DFT results

Crystal & Space group & Theory & Remark & Result \\
\hline
C$_{18}$H$_4$Cl$_4$P$_4$S$_4$ & No. 2 & r2SCAN+D3(BJ) & - & unit cell volume 515.6 Å³; number of formula units Z 1; volume per atom 15.17 Å³ \\
Ga1 In1 Mn2 O6 & No. 146 & r2SCAN+U & - & volume of the conventional unit cell (hexagonal axes) 321.9 Å³; number of atoms in the cell 30 \\
dhcp Al & P63/mmc & r2SCAN+rVV10 & - & conventional cell volume 63.40 Å³; number of atoms in the cell 4 \\
C3 Fe6 Ge2 Lu3 Si1 & No. 63 & r2SCAN meta-GGA & - & volume of the conventional unit cell (Z = 4) 805.8 Å³; volume per atom 13.43 Å³ \\
Ba3 S2 Te1 & No. 164 & r2SCAN meta-GGA & - & unit-cell volume 218.5 Å³; number of formula units Z 1; volume per atom 36.42 Å³ \\
In1 Se6 Si2 Tl1 & No. 43 & r2SCAN+rVV10 & - & unit cell volume (Z = 8) 2216 Å³ \\
Mg7 Pd3 & No. 127 & r2SCAN meta-GGA & - & unit cell volume (Z = 2) 382.2 Å³ \\
K1 Sc1 Se2 & No. 166 & DFT (PBEsol) & - & volume of the conventional unit cell (hexagonal axes) 303.2 Å³; number of formula units Z 3 \\
O6 U1 V2 & No. 162 & DFT (PBEsol) & - & unit-cell volume (9 atoms) 101.1 Å³ \\
CrPd3Rh5 & Imm2 & DFT (PBEsol) & - & conventional cell volume 244.8 Å³; number of atoms in the cell 18 \\
K4 La3 Te8 U1 & No. 166 & r2SCAN+rVV10 & - & unit cell volume (hexagonal axes, 48 atoms) 1827 Å³ \\
Au1 Hf1 Ir1 & No. 63 & HSE06 hybrid DFT & - & conventional cell volume (12 atoms) 212.1 Å³; volume per atom 17.67 Å³ \\
Hg1 P1 Se2 & No. 166 & WC & - & unit-cell volume (hexagonal axes, Z = 3) 258.7 Å³ \\
γ-TiAl & P4/mmm & MS2 & - & cell volume (2 atoms) 32.10 Å³ \\
NaAgTe & Cmme & MACE-MPA-0 (machine-learned potential) & doubtful: it relaxed to a cell whose proportions differ from the given one's by over 8% & unit cell volume (12 atoms) 407.6 Å³; volume per atom 33.97 Å³ \\
KCu2NbS4 & Ama2 & r2SCAN meta-GGA & - & unit cell volume 754.6 Å³; number of atoms in the cell 32 \\
Cr2 Ni1 O4 & No. 227 & r2SCAN+D3 & D3 may have made this false & unit cell volume (56 atoms) 571.8 Å³; volume per atom 10.21 Å³ \\
As1 Mg1 Sb1 Si1 & No. 24 & PBEsol+U & - & cell volume V 423.5 Å³; number of atoms in the cell 16; volume per atom 26.47 Å³ \\
Cd1 Pb2 Sn3 Te6 & No. 123 & optB86b-vdW & - & cell volume (Z = 1) 386.4 Å³ \\
Ga1 Si3 Sr2 & No. 25 & r2SCAN+SOC & - & conventional cell volume 139.2 Å³; number of formula units Z 1 \\
Cl4 Ti1 & No. 14 & vdW-DF-cx & - & volume of the unit cell 642.0 Å³; number of formula units Z 4 \\
Ho6 Mn1 Te2 & No. 189 & r2SCAN+rVV10 & - & unit-cell volume (Z = 1) 237.2 Å³ \\
antifluorite Li$_2$S & No. 225 & PBE+D3 & - & unit cell volume 178.3 Å³; number of atoms in the cell 12 \\
Sc2 Se3 Te1 & No. 115 & SevenNet-0 (machine-learned potential) & - & volume of the conventional unit cell 135.5 Å³; number of formula units Z 1 \\
Mn1 O4 Sc2 & No. 227 & r2SCAN meta-GGA & - & unit cell volume 687.1 Å³; number of atoms in the cell 56 \\
Pt4 Ti3 & No. 139 & r2SCAN meta-GGA & - & volume of the conventional unit cell (14 atoms) 222.8 Å³ \\
Fe1 Pd2 Pt1 & No. 69 & EAM (force field) & - & unit cell volume 220.8 Å³; number of formula units Z 4; volume per atom 13.80 Å³ \\
Ga2 Nb3 & No. 127 & r2SCAN meta-GGA & - & volume of the conventional unit cell (Z = 2) 167.4 Å³; volume per atom 16.74 Å³ \\
C$_{20}$H$_{24}$Br$_2$N$_8$O$_6$S$_2$ & No. 2 & r2SCAN+rVV10 & - & cell volume V (62 atoms) 646.0 Å³; volume per atom 10.42 Å³ \\
Li2TaVO6 & R3 & r2SCAN meta-GGA & - & conventional cell volume (hexagonal axes) 298.2 Å³; number of atoms in the cell 30 \\
C7 Si5 Ti2 & No. 160 & PET-OMat-S+D3(BJ) (machine-learned potential) & - & volume of the conventional unit cell (hexagonal axes, 42 atoms) 463.2 Å³ \\
Ca1 Sb2 Sn2 & No. 63 & r2SCAN+rVV10 & - & cell volume V 606.2 Å³; number of atoms in the cell 20 \\